First-principles data

trigonal FeScIrO6 in P-31c, no. 163 / r2SCAN+U / mh* (ab plane): 2.7 m₀ / hole effective mass along c: 2.6 m₀
triclinic KCo(SO4)2 in P-1, no. 2 / r2SCAN+U / hole effective mass at 29° from the normal to the bc plane: 4.6 m₀ / hole eff. mass (11° from [1−1−1]): 6.4 m₀ / hole effective mass at 8° from the b axis: 8.9 m₀
orthorhombic C12H18AgN5O3S in Pmn21, no. 31 / r2SCAN+rVV10 / hole effective mass along c: 8.2 m₀ / mh* along a: 17 m₀ / hole eff. mass (b direction): 19 m₀
O3-type sodium chromium disulfide / DFT (r2SCAN) / mh* (ab plane): 3.5 m₀ / hole effective mass along c: 8.5 m₀
TlAcI in P-3m1 / r2SCAN+rVV10 / mh* (ab plane): 0.55 m₀ / hole effective mass along c: 0.81 m₀
orthorhombic RbWSbO6 in Ima2, no. 46 / DFT (r2SCAN) / mh* along a: 3.0 m₀ / hole eff. mass (b direction): 3.1 m₀ / hole effective mass along c: 6.0 m₀
monoclinic LiYW2O8 (lithium yttrium tungstate) in P2/c, no. 13 / DFT (r2SCAN) / hole eff. mass (b direction): 2.5 m₀ / hole eff. mass (11° from [10−1]): 3.0 m₀ / hole effective mass at 31° from the normal to the bc plane: 8.5 m₀
monoclinic Ba3Ga2Te6 in C2/c, no. 15 / r2SCAN+rVV10 / mh at 8° to the (001) plane normal: 0.39 m₀ / hole eff. mass (b direction): 1.2 m₀ / mh at 8° to [100]: 1.4 m₀